DFT results

At the r2SCAN+D3(BJ) level, KCl shows a volume of the conventional unit cell (8 atoms) of 241.5 Å³ and a volume per atom of 30.19 Å³.